Simulation summary

Q: What does r2SCAN+rVV10 with HSE06 band edges give for Ba3SnO(100)/ZnSnAs2(100) (remark: this method failed a lab check: a barrier's change between two metals on one substrate)?
A: The ΦBn is 0.55 eV and the ΦBp is 0.10 eV.

Task: estimate the r2SCAN+rVV10 with HSE06 band edges result for HfC(100)/SiO2(001) (P41212) (remark: this method failed a lab check: a barrier's change between two metals on one substrate).
Answer: ΦBn 3.32 eV and ΦBp 4.24 eV

Q: What does r2SCAN with HSE06 band edges give for Fe3Ge on ZnO(0001) (remark: this method failed its lab check)?
A: The ΦBn is -0.32 eV and the ΦBp is 2.82 eV.

Q: What does r2SCAN with hybrid band edges give for an amorphous Al0.5Sc0.5O0.91N0.39/4H-SiC stack (remark: a learned potential made the glass; this method failed a lab check: barrier for electrons)?
A: The conduction band offset (CBO, Al0.5Sc0.5O0.91N0.39 relative to 4H-SiC) is 0.725 eV.

Task: estimate the r2SCAN+rVV10 with HSE06 band edges result for P4/mmm NbIr(101) on Fm-3m CaO(100) (remark: this method failed a lab check: a barrier's change between two metals on one substrate).
Answer: ΦBn 1.91 eV and ΦBp 3.40 eV

Task: estimate the r2SCAN with HSE06 band edges result for the VPd2/ZnO(0001) interface (remark: this method failed its lab check).
Answer: ΦBn -0.72 eV and ΦBp 3.22 eV

Q: What does r2SCAN+rVV10 with HSE06 band edges give for P4/mmm TaRu(101) on C2/c Nb2O5(100) (remark: this method failed a lab check: a barrier's change between two metals on one substrate)?
A: The ΦBn is 0.29 eV and the ΦBp is 3.82 eV.

Q: What does r2SCAN with HSE06 band edges give for the Hf5Ge3/Ge(111) interface?
A: The ΦBn is 0.49 eV and the ΦBp is 0.16 eV.